Computed values

Crystal & Symmetry & Method & Result \\
\hline
FeRhSe₂ & P-4m2 & rVV10 & unit cell volume (Z = 1) 80.16 Å³ \\
Pd₇BiAs₂ & Fmmm & MACE-MPA-0 (machine-learned potential) & unit cell volume 702.0 Å³; number of formula units Z 4 \\